First-principles data

| compound | symmetry | experiment | functional | remark | result |
|---|---|---|---|---|---|
| a-Ge0.38Sb0.19S0.43 | - | - | r2SCAN+rVV10 | a learned potential made the glass | mass per unit volume 4.23 g/cm³ |
| KPd2P2 | I4/mmm | - | r2SCAN | - | theoretical density 4.853 g/cm³; average nearest-neighbor distance ⟨d_NN⟩ 2.611 Å; cell parameter a 4.186 Å; c 12.26 Å; mean Pd-site bond distance (CN = 4) 2.380 Å |
| a-HfAlScOxNy (Hf:Al:Sc = 60:25:15, O:N = 50:50) | - | - | r2SCAN+rVV10 | a learned potential made the glass | mass per unit volume 7.73 g/cm³ |
| LaFeCoP2 | I-4m2 | - | PBEsol | - | theoretical density 6.838 g/cm³; average nearest-neighbor distance ⟨d_NN⟩ 2.363 Å; cell parameter a 3.706 Å; c 11.16 Å; mean La-site bond distance (CN = 20) 3.317 Å |
| BaAl2HfO6 | C2/c | - | r2SCAN | - | theoretical density 5.52 g/cm³; energy relative to the most stable decomposition products 38 meV atom⁻¹; cohesive energy E_c 6.72 eV atom⁻¹ |
| MgGa2Te2Se2 | C2 | - | r2SCAN+rVV10 | - | theoretical density 4.80 g/cm³; cohesive energy E_c 3.35 eV atom⁻¹ |
| LiYAg2Sb2 | P-3m1 | - | r2SCAN | - | theoretical density 6.92 g/cm³; energy relative to the most stable decomposition products 24 meV atom⁻¹; cohesive energy E_c 3.37 eV atom⁻¹; electronic density of states at the Fermi level N(E_F) 0.02 per eV per atom |
| ScHf(CN2)2N | P3c1 | - | r2SCAN+rVV10 | - | theoretical density 4.62 g/cm³; energy relative to the most stable decomposition products 58 meV atom⁻¹; cohesive energy E_c 6.60 eV atom⁻¹ |
| Ti3GeC2 MAX phase | - | density = 5.55 g/cm³ (theoretical density from lattice parameters) | r2SCAN | - | theoretical density 5.42 g/cm³; energy relative to the most stable decomposition products -9 meV atom⁻¹; cohesive energy E_c 6.48 eV atom⁻¹; electronic density of states at the Fermi level N(E_F) 0.33 per eV per atom |
| PdAu2Bi2 | C2/m | - | r2SCAN | - | theoretical density 13.8 g/cm³ |
| amorphous Ni0.66Pd0.17P0.17 alloy | - | - | r2SCAN | a learned potential made the glass | density (d) 8.904 g/cm³; average number of nearest neighbors per atom 11.8; average bond length d_avg 2.512 Å; formation energy E_f -0.194 eV atom⁻¹ |
| amorphous Co0.56Zr0.12B0.11P0.21 alloy | - | - | r2SCAN | a learned potential made the glass | mass per unit volume 7.32 g/cm³ |
| a-Al0.8Mg0.14Sr0.06O1.4 | - | - | r2SCAN+rVV10 | a learned potential made the glass | mass per unit volume 3.20 g/cm³ |
| Sc3N2S | P63/mmc | - | r2SCAN | - | theoretical density 4.05 g/cm³; energy relative to the most stable decomposition products 21 meV atom⁻¹; cohesive energy E_c 6.24 eV atom⁻¹; electronic density of states at the Fermi level N(E_F) 0.21 per eV per atom |
| NaCl-type YTe | - | - | r2SCAN | - | theoretical density 6.14 g/cm³; energy relative to the most stable decomposition products 36 meV atom⁻¹; cohesive energy E_c 4.71 eV atom⁻¹; electronic density of states at the Fermi level N(E_F) 0.57 per eV per atom |
| Na2Ba2Sr5Si16 | P1 | - | r2SCAN | - | theoretical density 3.03 g/cm³; energy relative to the most stable decomposition products 58 meV atom⁻¹; cohesive energy E_c 3.91 eV atom⁻¹ |
| amorphous P11Se89 | - | - | r2SCAN+rVV10 | a learned potential made the glass | mass per unit volume 4.03 g/cm³ |
| amorphous Si51Y42Sc7 oxynitride with 27% N | - | - | a learned potential | - | mass per unit volume 3.928 g/cm³; number of atoms per unit volume 76.528 atoms/nm³; coordination number averaged over all cations 5.227 |
| a-Ge0.1Sb0.28Se0.42S0.2 | - | - | r2SCAN+rVV10 | a learned potential made the glass | mass per unit volume 4.51 g/cm³ |
| Ta2VN5 | P21/c | - | r2SCAN+rVV10 | - | theoretical density 8.29 g/cm³; energy relative to the most stable decomposition products 109 meV atom⁻¹; cohesive energy E_c 6.83 eV atom⁻¹ |
| CaRhBi2 | P4/nmm | - | r2SCAN | - | theoretical density 9.00 g/cm³; energy relative to the most stable decomposition products 30 meV atom⁻¹; cohesive energy E_c 3.57 eV atom⁻¹; electronic density of states at the Fermi level N(E_F) 0.45 per eV per atom |
| TiV3O9 | C2/m | - | r2SCAN+U | - | theoretical density 3.69 g/cm³; energy relative to the most stable decomposition products 28 meV atom⁻¹ |
| a-Al0.64Y0.19La0.17O1.5 | - | - | r2SCAN+rVV10 | a learned potential made the glass | density (d) 4.264 g/cm³; modulus of elasticity 117 GPa; average number of nearest neighbors per cation 5.25; average bond length d_avg 2.080 Å; formation energy E_f -3.45 eV atom⁻¹ |
| Cr5CoGa3 | I4mm | - | PBEsol | - | theoretical density 8.09 g/cm³; energy relative to the most stable decomposition products 77 meV atom⁻¹; electronic density of states at the Fermi level N(E_F) 0.62 per eV per atom |
| amorphous Mg0.36Co0.27Zr0.22Al0.15 alloy | - | - | r2SCAN | a learned potential made the glass | density (d) 4.542 g/cm³; average number of nearest neighbors per atom 12.17; average bond length d_avg 2.923 Å; formation energy E_f -0.046 eV atom⁻¹ |
| rhombohedral LaAlO3 | R-3c | density = 6.51 g/cm³ (pseudocubic perovskite, single crystal, 298 K) | r2SCAN | - | theoretical density 6.51 g/cm³; energy relative to the most stable decomposition products -70 meV atom⁻¹; cohesive energy E_c 6.83 eV atom⁻¹ |
| Cs2SiSb2 | Ibam | - | r2SCAN | - | theoretical density 4.09 g/cm³; energy relative to the most stable decomposition products 33 meV atom⁻¹; cohesive energy E_c 2.69 eV atom⁻¹ |
| SrBaPCl | P3m1 | - | r2SCAN | - | theoretical density 3.312 g/cm³; average nearest-neighbor distance ⟨d_NN⟩ 3.101 Å; cell parameter a 4.566 Å; c 8.093 Å; mean Ba-site bond distance (CN = 4) 3.102 Å |
| CsVOF4 | Pnma | - | r2SCAN | - | theoretical density 3.77 g/cm³ |
| amorphous Al51Si29Ca20 oxide | - | - | r2SCAN+rVV10 | a learned potential made the glass | mass per unit volume 2.81 g/cm³ |
| Au6Ag5 | Immm | - | r2SCAN | - | theoretical density 14.16 g/cm³; average nearest-neighbor distance ⟨d_NN⟩ 2.824 Å; cell parameter a 3.943 Å; b 8.480 Å; c 12.07 Å; d_avg (Ag site to first-shell neighbours) 2.906 Å |
| CsMgTaO4 | I-4 | - | r2SCAN | - | theoretical density 4.32 g/cm³; energy relative to the most stable decomposition products 57 meV atom⁻¹; cohesive energy E_c 5.93 eV atom⁻¹ |